Task: estimate the DFT (r2SCAN) result for Zr₅ZnSb₃ (P6₃/mcm, no. 193).
Answer: zero point swelling 0.32 % of volume, volume at 300 K 21.17 Å³/atom, density at 300 K 7.73 g/cm³, static bulk modulus 121 GPa, bulk modulus at 0 K 120 GPa and bulk modulus at 300 K 117 GPa